First-principles data

[r2SCAN+U shifted to the HSE06 gap] CrP2O6 [C2/c, No. 15]: refractive index at 589 nm (at 45° from a) = 1.60, refractive index at 589 nm (along b) = 1.61, refractive index at 589 nm (at 14° from c) = 1.63
[r²SCAN] Sc6Sb2SeBr6 [P-31m, No. 162]: width of the hyperbolic range of photon energy = 0.33 eV, chroma C* = 13, lightness L* = 46, redness a* = 12, yellowness b* = -5, least plasma energy over polarisations = 0.34 eV
[r²SCAN] LaCoRhSn2 [P4/nmm, No. 129]: sizes of spin moments (with spin-orbit coupling, Co) = 1.28 μB
[r2SCAN+rVV10 with HSE06 band edges] ZrSe2/InSe van der Waals heterostructure (remark: this method failed a lab check: barrier for holes): hole barrier from the lower sheet into the upper = -0.487 eV
[r²SCAN] TmCoSi [P4/nmm]: energy of formation = -0.7 eV/atom
[r²SCAN] La4Rh3 [I-43d]: wavelength (dip in reflectance) = 410 nm, reflectance (dip in reflectance) = 51 %
[r2SCAN+rVV10 with HSE06 band edges] Mg2Cd2TeSe3 [C2, No. 5], Cd-on-Mg antisite defect, in the growth limit that most favours this defect (remark: Its formation energy is below zero at every Fermi level, so either the crystal takes up this defect in bulk, or a competing phase that would limit it isn't listed): formation energy with Fermi level at valence band top (charge 0) = -0.12 eV
[r²SCAN] Al2BiSbO8 [Immm, No. 71]: transverse speed of sound in a polycrystal = 4.191 km/s, elastic Debye temperature = 630.7 K
[r2SCAN+U] Sr2ScWO6 [R-3, No. 148]: mean spins with what they induce (W) = 1 μB
[r²SCAN] Sr2Ir2Ge2B [C2/m, No. 12]: mean Bader charge (Sr) = 1.41 e, mean Bader charge (Ir) = -1.26 e, mean Bader charge (Ge) = -0.24 e, mean Bader charge (B) = 0.18 e
[evGW@r2SCAN] Ba2LaTaS6 [R-3, No. 148]: calculated band gap = 2.5 eV
[r²SCAN] ErPaV2O8 [I-4, No. 82]: energy of formation = -3.3 eV/atom